{"formula": "trigonal Cl2NiSe2W", "sg": "P3m1, #156", "case": "temperature: 300, mass of: Ni, mass: 140.0", "xc": "Boltzmann equation in r2SCAN+rVV10, with Ni's mass set to 140", "remark": "without scattering by spins", "lattice thermal conductivity along b at 300 K by the Boltzmann equation in r2SCAN, with one element's mass changed [W/(m K)]": 28.15, "lattice thermal conductivity along c at 300 K by the Boltzmann equation in r2SCAN, with one element's mass changed [W/(m K)]": 0.63}